Formula & Symmetry & System & Functional & Calculated band gap [eV] \\
\hline
MgZnCuInS$_4$ & #82 & - & MN12-SX & 1.96 \\
Mg3Hg2Se5 & I-4m2 & - & HSE & 1.45 \\
GaAlN$_2$ & #129 & +1.6% biaxial strain in the (001) plane & HSE & 3.12 \\
Zr2TiSi2 & P4/mbm & (100) surface, 10.2 Å film & HISS & 0.00 \\